First-principles data

C4H8CuN2O6 (space group P21/c, no. 14) | r2SCAN+U+rVV10 | mean Bader charge on nitrogen atoms -1.36 e | mean Bader charge on hydrogen atoms 0.30 e | mean Bader charge on copper atoms 1.32 e | mean Bader charge on carbon atoms 1.62 e | mean Bader charge on oxygen atoms -1.25 e
HoSc4Mg5 (space group P4/mmm, no. 123) | r2SCAN (remark: 4f moments left out; the magnetic order is undecided) | total magnetic moment per atom 0.03 μB per atom
Hg4TeSeS2 (space group I-42m, no. 121), Te 3d level, reference: NiTe2, in space group 164 | r2SCAN | BE relative to E_F 572.05 eV | core-level shift -0.57 eV | core-level shift excluding final-state screening -0.98 eV | core-hole screening contribution to the binding energy shift 0.41 eV
SrC2 (space group P-1, no. 2), initial space group P-1, form 2 | PBEsol | average high-frequency dielectric constant 3.725 | directionally averaged long-wavelength refractive index 1.930